| formula | space group | system | method | remark | result |
|---|---|---|---|---|---|
| CuScS2 | C2/m | - | r2SCAN | - | isochoric heat capacity (50 K) 20.8 J/(mol K); isochoric heat capacity (100 K) 51.6 J/(mol K); isochoric heat capacity (200 K) 81.2 J/(mol K); isochoric heat capacity (298 K) 90.4 J/(mol K); isochoric heat capacity (600 K) 97.2 J/(mol K); isochoric heat capacity (1000 K) 98.8 J/(mol K) |
| Zr4Pt2N | Fd-3m | - | r2SCAN | - | energy above hull 1 meV/atom; cohesive energy 6.87 eV/atom; states at Fermi level 0.20 per eV per atom; unenhanced Sommerfeld coefficient 3.22 mJ/(mol K²); density 10.43 g/cm³; formation energy with spin-orbit coupling -1.315 eV/atom |
| solid Pd2Ga | - | - | r2SCAN | - | volume change on forming from the elements -10.7 %; heat of formation -189.3 kJ/mol; energy above competing phases -10.2 kJ/mol; Young's modulus 135 GPa; bulk modulus 165 GPa; shear modulus 49 GPa |
| tetragonal Fe3B | I-4 | - | r2SCAN | - | specific heat at 300 K 0.488 J/(g K); electrons part of heat capacity 1.6 J/(mol K) |
| PdNi2 | C2/m | on the lattice of CoNi2 | PBEsol+DMFT | - | electronic heat capacity coefficient γ 41.37 mJ/(mol K²) |
| LaIrPdSn2 | P2_1/m | - | r2SCAN | - | energy above hull 0.0 meV/atom; cohesive energy 5.13 eV/atom; states at Fermi level 0.55 per eV per atom; unenhanced Sommerfeld coefficient 6.45 mJ/(mol K²); density 9.99 g/cm³; formation energy with spin-orbit coupling -0.785 eV/atom |
| Fe3Sn2Pb | Amm2 | - | PBEsol+DMFT | - | electronic heat capacity coefficient γ 239.52 mJ/(mol K²) |
| WNi4 | I4/m | - | PBEsol+DMFT | - | electronic heat capacity coefficient γ 13.730 mJ/(mol K²) |
| Ca6GeSi2 | Immm | - | r2SCAN | - | energy above hull 117 meV/atom; cohesive energy 3.34 eV/atom; states at Fermi level 0.16 per eV per atom; unenhanced Sommerfeld coefficient 3.33 mJ/(mol K²); density 2.40 g/cm³ |
| LaPd2Ga | Pnma | - | r2SCAN | - | energy above hull 0.0 meV/atom; cohesive energy 4.64 eV/atom; states at Fermi level 0.46 per eV per atom; unenhanced Sommerfeld coefficient 4.32 mJ/(mol K²); density 8.81 g/cm³ |
| Al2SnTe | I-42d | - | r2SCAN+rVV10 | - | isochoric heat capacity (50 K) 33.6 J/(mol K); isochoric heat capacity (100 K) 59.2 J/(mol K); isochoric heat capacity (200 K) 84.0 J/(mol K); isochoric heat capacity (298 K) 92.0 J/(mol K); isochoric heat capacity (600 K) 97.6 J/(mol K); isochoric heat capacity (1000 K) 99.2 J/(mol K) |
| La2NpZrN4 | P2/m | - | r2SCAN | - | energy above hull 4 meV/atom; cohesive energy 6.30 eV/atom; states at Fermi level 0.40 per eV per atom; unenhanced Sommerfeld coefficient 7.52 mJ/(mol K²); density 8.85 g/cm³; formation energy with spin-orbit coupling -1.669 eV/atom |
| Pd3CuAs | P21/m | - | r2SCAN | - | energy above hull 65 meV/atom; cohesive energy 4.05 eV/atom; states at Fermi level 0.35 per eV per atom; unenhanced Sommerfeld coefficient 4.10 mJ/(mol K²); density 10.42 g/cm³ |
| Sc4TiRu5 | P4/mmm | - | r2SCAN | - | energy above hull 5 meV/atom; cohesive energy 5.85 eV/atom; states at Fermi level 0.63 per eV per atom; unenhanced Sommerfeld coefficient 14.8 mJ/(mol K²); density 7.67 g/cm³ |
| HfCu2Zn10 | Fmmm | - | r2SCAN | - | energy above hull 6 meV/atom; cohesive energy 2.36 eV/atom; states at Fermi level 0.23 per eV per atom; unenhanced Sommerfeld coefficient 7.0 mJ/(mol K²); density 8.73 g/cm³; formation energy with spin-orbit coupling -0.143 eV/atom |
| BaMnP | P4/nmm | - | PBEsol+DMFT | - | electronic heat capacity coefficient γ 32.64 mJ/(mol K²) |
| Nb14WSb | Cmmm | - | r2SCAN | - | energy above hull 46 meV/atom; cohesive energy 6.34 eV/atom; states at Fermi level 1.00 per eV per atom; unenhanced Sommerfeld coefficient 37.6 mJ/(mol K²); density 9.25 g/cm³; formation energy with spin-orbit coupling -0.050 eV/atom |
| CsCl-type CaPd | - | - | r2SCAN | - | energy above hull 11 meV/atom; cohesive energy 3.75 eV/atom; states at Fermi level 0.33 per eV per atom; unenhanced Sommerfeld coefficient 1.54 mJ/(mol K²); density 5.65 g/cm³ |
| Cu3ScIn2O6 | C2/m | - | PBEsol | doubtful: it relaxed to a cell whose proportions differ from the given one's by over 8% | mean electronic relative permittivity 5.645; mean linear thermal expansion coefficient at 300 K 2.610 10⁻⁶/K; mean Grüneisen parameter at 300 K 0.401; heat capacity at constant pressure at 300 K 241.8 J/(mol K); entropy at 298.15 K 289.8 J/(mol K); long-wavelength refractive index (mean over directions) 2.376 |
| CaCuO2 | P4/mmm | -0.75% uniaxial strain along [110] | PBEsol+DMFT | - | electronic heat capacity coefficient γ 3.736 mJ/(mol K²) |
| UReB3 | P6_3/mmc | - | r2SCAN | - | energy above hull 0.0 meV/atom; cohesive energy 6.89 eV/atom; states at Fermi level 0.47 per eV per atom; unenhanced Sommerfeld coefficient 5.50 mJ/(mol K²); density 13.37 g/cm³; formation energy with spin-orbit coupling -0.618 eV/atom |
| Mo2Ga2C | P63/mmc | - | r2SCAN | - | vibrational entropy (50 K) 11.0 J/(mol K); vibrational entropy (100 K) 41.0 J/(mol K); vibrational entropy (200 K) 95.5 J/(mol K); vibrational entropy (298 K) 135.5 J/(mol K); vibrational entropy (600 K) 215.0 J/(mol K); vibrational entropy (1000 K) 277.0 J/(mol K) |
| Ca6Pt5 | Immm | - | r2SCAN | - | energy above hull 38 meV/atom; cohesive energy 4.62 eV/atom; states at Fermi level 0.28 per eV per atom; unenhanced Sommerfeld coefficient 7.2 mJ/(mol K²); density 8.06 g/cm³; formation energy with spin-orbit coupling -0.846 eV/atom |
| PrNiPbH2 | P63/mmc | - | r2SCAN, harmonic, at constant volume | - | harmonic heat capacity at 298 K by r2SCAN 88.5 J/(mol K) |